Simulation summary

- monoclinic Cs$_2$HgGeS$_4$ (C2), using the Cs$_2$HgSnS$_4$ cell parameters: DFT (r2SCAN) static dielectric constant 10.0